compound; symmetry; method; R(450 nm) [%]; R(550 nm) [%]; R(633 nm) [%]; R(650 nm) [%]
Pd6InSn; P4/mmm; r2SCAN; 63; 66; 69; 69